Calculated properties

Ru2Co3Cu5 (P-6m2, No. 187) was studied in PBEsol (remark: another spin order may be lower), where its magnetic moment equals 3.62 μB per formula unit.
MgZr2 (I4/mmm) was studied in r²SCAN, where its magnetic moment equals 0.00 μB/formula unit.
Within r2SCAN+U, MnTi6TeO16 (Pmmm, No. 47) is found to have a magnetic moment per formula unit of 0.00 μB.
Within HSE06, MgZnTe2 (P3m1) is found to have a total spin moment per formula unit of 0.00 μB.